Calculated properties

- strontium calcium tin oxide (SrCaSn2O6) [Pmn21, orthorhombic]: DFT-r2SCAN formation enthalpy -2.5 eV per atom
- Mg-Ir-Al compound Mg17IrAl11 [Cm, monoclinic]: DFT-r2SCAN mean Bader basin volume V_Bader of Mg 7.8 Å3, mean Bader basin volume V_Bader of Ir 51.6 Å3, mean Bader basin volume V_Bader of Al 33.9 Å3
- monoclinic ZrO2 [P21/c], F on O's site next to a vacancy of Zr: PBE0 (remark: the host may rearrange around F_O–v_Zr(+1); the host may rearrange around F_O–v_Zr(0); F_O–v_Zr can rearrange into a lower defect) transition level ε(+/0) measured from the VBM 1.81 eV
- Y3PO3 [C2/m, monoclinic], electron transport: HSE06+SOC thermoelectric power (TEP) at 600 K with doping of 1e+18 per cubic centimetre -771 μV K⁻¹, thermoelectric power (TEP) at 600 K with doping of 1e+19 per cubic centimetre -573 μV K⁻¹, thermoelectric power (TEP) at 600 K with doping of 1e+20 per cubic centimetre -376 μV K⁻¹, thermoelectric power (TEP) at 600 K with doping of 1e+21 per cubic centimetre -186 μV K⁻¹
- Mg-Pd-In compound Mg2Pd2In [P4/mbm, tetragonal]: DFT-r2SCAN mean Bader basin volume V_Bader of Mg 5.9 Å3, mean Bader basin volume V_Bader of Pd 26.9 Å3, mean Bader basin volume V_Bader of In 23.5 Å3
- SbSe [P-3m1, trigonal]: rev-vdW-DF2 magnetic moment per atom 0.0 μB/atom
- Hf-Ta-Mo compound HfTaMo4 [Cmmm, orthorhombic]: DFT-r2SCAN λ 0.230, average distance an electron travels between collisions at room temperature 16.30 nm
- KCN4HO5 [Cc]: DFT-r2SCAN G-modulus 8.6 GPa, elastic modulus 22.2 GPa, ν 0.30, volumetric mass density 2.14 g/cm3, bulk modulus under hydrostatic loading 16.0 GPa, A_U 5.4
- cesium strontium bromide (CsSr2Br5) [Immm, orthorhombic]: r²SCAN+rVV10 5p orbital population per Cs atom (occupied states) 6.0, barycentre of the filled part of the Cs 5p band referenced to the valence band edge E_v -7.05 eV, 4p orbital population per Br atom (occupied states) 5.8, barycentre of the filled part of the Br 4p band referenced to the valence band edge E_v -1.45 eV
- scandium nickel boride (Sc3Ni20B6) [Fm-3m, cubic], Ni–Sc exchange defect, charge: 0: DFT-r2SCAN total energy change on exchanging the positions of two nearby atoms 1.70 eV
- Ta-Pt-Cu compound TaPt14Cu [P4/mmm, tetragonal]: DFT-r2SCAN CIE 1976 lightness 87, color coordinate a* 0.00, CIE 1976 b* coordinate 2, CIELAB chroma 2
- GdPSe2S2 [P-1, triclinic]: r²SCAN+rVV10 magnetic moment per atom 0.0 μB/atom
- h-boron nitride, Al_B-B_N: DFT-r2SCAN (remark: Al_B–B_N(+4) may not be converged; Al_B–B_N(+3) may not be converged) transition level ε(4+/3+) measured from the VBM -0.50 eV
- Ni-Au-Sn-Pb compound Ni6Au2Sn9Pb3 [Pm, monoclinic]: DFT-PBEsol average DOS within approximately ±0.4 eV of the Fermi level 0.414 states/eV per atom, ΔH_mix relative to Ni3AuSn6 (R-3m) and Ni3AuPb6 (R-3m) 12.55 meV atom⁻¹
- Mn5Si3-type Zr5Si3 [P63/mcm], at 600 K: DFT-r2SCAN (remark: metallic, and in good metals electrons carry most of the heat; by r2SCAN, their part is 19 W/(m K) at 300 K; the lattice part leaves out scattering by electrons, so may be too high) κ_lat 6.7 W/mK, κ_lat without phonon-isotope scattering 7.0 W/mK, lattice contribution to the thermal conductivity with 100 nm grains 4.3 W/mK, lattice component of thermal diffusivity 3.2 mm²/s, C_V per unit volume 2.09 MJ/(m³ K), mode-heat-capacity-weighted average anharmonic linewidth as a percentage of frequency 1.7
- LaPmO2Br2 [P4mm, tetragonal]: r²SCAN+rVV10 volume per atom 21 Å³ per atom
- ordered Mg0.5Zn0.5Se [P3m1, trigonal]: DFT-r2SCAN shortest Zn–Se bond length 2.38 Å, shortest Mg–Se bond length 2.55 Å
- Sr2SiO4 (distrontium silicate) [I4/mmm, tetragonal]: vdW-DF-C09 Θ_D (elastic) 586.0 K
- sodium barium silver bromide (NaBa2AgBr6) [R3, rhombohedral], at 1 GPa: DFT-PBEsol static ε_r 8
- Ni-Pd-Cu-Sn compound Ni3Pd2CuSn2 [Pm, monoclinic]: WC average DOS within approximately ±0.2 eV of the Fermi level 0.538 states/eV per atom
- CoRh2O4 [Fd-3m], at 600 K: r²SCAN+U κ_lat 27 W/mK, κ_lat without phonon-isotope scattering 27 W/mK, lattice contribution to the thermal conductivity with 100 nm grains 15 W/mK, lattice component of thermal diffusivity 7.7 mm²/s, C_V per unit volume 3.45 MJ/(m³ K), mode-heat-capacity-weighted average anharmonic linewidth as a percentage of frequency 0.78
- Cs2CeSnS4 [P2/m]: r²SCAN+rVV10 shifted to the HSE06 gap a-axis refractive index at 589 nm 1.80, refractive index along the b axis at 589 nm 2.46, n(589 nm, E ⊥ ab) 2.46
- YAsSb [P4/nmm]: DFT-r2SCAN average DOS within approximately ±0.4 eV of the Fermi level 0.619 states/eV per atom, highest Γ-point phonon frequency of the simulation cell 165.3 cm-1
- zirconium titanium selenide (Zr2TiSe6) [C2/m, monoclinic]: r²SCAN+rVV10 CBM effective mass 0.68 mₑ